First-principles data

Within r2SCAN meta-GGA, LiNi₆Si₆ (lithium nickel silicide) [P6/mmm, #191] is found to have an average QTAIM atomic volume of Li of 3.3 Å^3, an average QTAIM atomic volume of Ni of 11.6 Å^3 and an average QTAIM atomic volume of Si of 13.3 Å^3.